DFT results

formula	space group	case	theory	remark	E_f (close antisite pair) [eV]
Al2 B2 Ca1 O7	R-3c	Al/B site exchange, charge: 0	r²SCAN	ends as another defect, in which an exchanged atom lies far from the site that it was given	2.32
intermetallic PtIn2	Fm-3m	In/Pt site exchange, charge: 0	r²SCAN	-	2.59
Ge1 In1 S3	P-31m	Ge/In site exchange, charge: 0	r²SCAN+rVV10	-	2.15
(H3O)2MgZr2(SO4)6·2H2O	P1	Mg and Zr on each other's sites, charge: 0	r²SCAN+rVV10	-	0.88
niobium boride (Nb3B4)	Immm	B/Nb site exchange, charge: 0	r²SCAN	ends as another defect, in which an exchanged atom lies far from the site that it was given	8.55
CaCuSeF	P4/nmm	Ca and Cu on each other's sites, charge: 0	r²SCAN	ends as another defect, in which an exchanged atom lies far from the site that it was given	3.78
Al4TiO8	C2/m	Al and Ti on each other's sites, charge: 0	r²SCAN	-	0.23
B2 Ge1 Ir5 Mg2	P4/mbm	Ge/Mg site exchange, charge: 0	r²SCAN	-	2.05
Cl4 S1 Sm2	C2/c	Cl/S site exchange, charge: 0	r²SCAN	-	0.78
N1 O1 Zr6	R32	N/O site exchange, charge: 0	r²SCAN	-	-0.04
SrSeO4 (strontium selenate)	P21/c	O/Se site exchange, charge: 0	r²SCAN	ends as another defect, in which an exchanged atom lies far from the site that it was given	6.45
intermetallic TaRu3	P-6m2	Ru/Ta site exchange, charge: 0	r²SCAN	-	-2.10
As3 Sb1 Se6	P21/m	As/Sb site exchange, charge: 0	r²SCAN+rVV10	-	0.03
Pt2Si (diplatinum silicide)	I4/mmm	Pt/Si site exchange, charge: 0	r²SCAN	-	4.13
CsCl-type MnRh	-	Mn/Rh site exchange, charge: 0	r²SCAN	-	1.78
barium strontium titanium oxide (BaSr3Ti4O12)	P4/mmm	Ba/Sr site exchange, charge: 0	r²SCAN	-	0.09